Calculated properties

Crystal & Symmetry & System & Method & PBEsol harmonic phonon heat capacity C_V at 298 K [J/(mol K)] & expt. \\
\hline
antimony(III) phosphate (SbPO4) & P2_1/m & - & PBEsol, harmonic, at constant volume & 103.2 & - \\
BeGeTeZr2 & P-6m2 & element: Ge & PBEsol, harmonic, at constant volume & 109.0 & - \\
nickel (Ni) & P6_3/mmc & - & PBEsol, harmonic, at constant volume & 22.8 & Ni (Fm-3m): heat capacity = 26.5 J/(mol K) \\
Ga2La2Si & Cmcm & - & PBEsol, harmonic, at constant volume & 118.5 & - \\
B2 sodium fluoride (NaF) & - & - & PBEsol, harmonic, at constant volume & 46.0 & NaF (Fm-3m): heat capacity = 46.85 J/(mol K) (298 K) \\
InScSe2 & P6_3/mmc & - & PBEsol, harmonic, at constant volume & 96.0 & - \\
CaFe4As12 & Im-3 & - & PBEsol, harmonic, at constant volume & 393 & - \\
C2GaSnV4 & P-6m2 & - & PBEsol, harmonic, at constant volume & 158.4 & - \\